First-principles data

formula; space group; functional; remark; result
Au2Cs4O; I4/mmm; r2SCAN+rVV10; -; "unit cell volume 574.0 Å³; number of atoms in the cell 14"
RuTcY; Amm2; DFT (r2SCAN); -; "unit cell volume (24 atoms) 431.3 Å³; volume per atom 17.97 Å³"
CsBa2Ta2O6(BO3); P-421m; DFT (r2SCAN); -; "unit cell volume (Z = 2) 474.3 Å³; volume per atom 15.81 Å³"
CHf2N; P4/mmm; DFT-PBEsol; -; "unit cell volume (4 atoms) 47.05 Å³; volume per atom 11.76 Å³"
B2 IrSc; -; vdW-DF-cx; -; unit cell volume (Z = 1) 32.56 Å³
BeCu2SiTe4; Pc; hybrid DFT (HSE06); -; "unit cell volume 403.0 Å³; number of atoms in the cell 16"
Ta2NbCo6Cu3; Immm; DFT-PBEsol; -; "unit cell volume 288.5 Å³; number of atoms in the cell 24"
NaO4I; C2/c; DFT-PBEsol; doubtful: it relaxed to a cell whose proportions differ from the given one's by over 8%; unit cell volume (Z = 4) 334.3 Å³